Simulation summary

When the Sc-Co-Ga compound Sc3Co2Ga7 [P2/m] is calculated with r2SCAN meta-GGA, the plasma frequency is 2.55 eV, the rms Fermi velocity ⟨v_F²⟩^(1/2) is 3.04 ×10⁵ m/s, the resistivity–mean free path product (ρλ) is 24.7 ×10⁻¹⁶ Ω m², the lowest plasma frequency ω_p is 1.49 eV, the maximum plasma frequency is 3.06 eV and the ρ_0λ along the best axis is 17.3 ×10⁻¹⁶ Ω m².